Computed values

CuBeO2 [P41212] by r2SCAN+U (remark: not an altermagnet) => transport spin polarization for the optimal current direction 0.00 %, largest altermagnetic splitting between spin-up and spin-down bands 0.00 eV, average altermagnetic (AM) splitting of opposite-spin bands 0.000 eV